LDA run on Y₂ScAlN₄ (C2/m, #12) finished: energy of formation = -1.9 eV per atom
PBEsol run on In2Ga4P3Sb3 (P3m1) finished: energy of formation = -0.1 eV per atom
PBE0 run on Cs₂MgCl₄ (I4/mmm, #139) finished: energy of formation = -2.1 eV per atom
WC run on Cs2LiCrH6 (P-3m1) finished: energy of formation = -0.2 eV per atom
r2SCAN run on CrTiN₂ (R3̄m, #166) finished: energy of formation = -1.4 eV per atom
r2SCAN run on Sc₂(CN₂)₃ (R3̄c, #167) finished: energy of formation = -0.9 eV per atom
r2SCAN run on Rb₃YBr₆ (R3̄, #148) finished: energy of formation = -2.2 eV per atom
r2SCAN run on Np₄PuS₁₀ (I4/m, #87) finished: energy of formation = -1.9 eV per atom
SevenNet-0 (machine-learned potential) run on TaNb₂Co₂Al₇ (Cm, #8) finished: energy of formation = -0.3 eV per atom
PBEsol run on Sn₂Sb₂O₇ (C2/m, #12) finished: energy of formation = -1.3 eV per atom
r2SCAN+rVV10 run on C₁₂H₁₂O₇ (P1̄, #2) finished: energy of formation = -0.5 eV per atom
r2SCAN+U+rVV10 run on CrGe₂Br₆ (C2/m, #12) finished: energy of formation = -0.7 eV per atom